[r2SCAN] InIr4Se8 (F-43m): bulk modulus = 73 GPa
[r2SCAN] hexagonal Al₂FeSc₆ (P6̄2m): bulk modulus = 69 GPa
[r2SCAN] Ag2AuIn (P4/mmm): bulk modulus = 102 GPa
[HSE06] orthorhombic HfNiTi (Pnma): bulk modulus = 146 GPa
[r2SCAN] cubic Sc₄Si₃ (I4̄3d): bulk modulus = 89 GPa
[r2SCAN] Mn3Fe (P4/mmm): bulk modulus = 111 GPa
[r2SCAN+D4] α-aluminium oxide (R3̄c): bulk modulus = 260 GPa [expt.: bulk modulus 251 GPa (trigonal, polycrystal, 293 K)]
[r2SCAN+rVV10] La5Se5S (C2/m): bulk modulus = 62 GPa
[r2SCAN] orthorhombic Ba₂Pd₂Zn (Immm): bulk modulus = 39 GPa
[r2SCAN] tetragonal CaO₈V₂Zr (I4̄m2): bulk modulus = 147 GPa
[r2SCAN] tetragonal Ir₂Si₂Sr (I4/mmm): bulk modulus = 115 GPa
[r2SCAN] tetragonal CuMnZr₂ (P4/mmm): bulk modulus = 101 GPa
[r2SCAN] monoclinic Ag₄La₃Sn₂ (C2/m): bulk modulus = 60 GPa
[r2SCAN] SrCuGe3 (I4mm): bulk modulus = 71 GPa
[PET-OMat-S (machine-learned potential)] orthorhombic Mg₄N₂Se (Cmcm): bulk modulus = 88 GPa
[r2SCAN] triclinic O₁₀Si₃SrY₂ (P1̄): bulk modulus = 98 GPa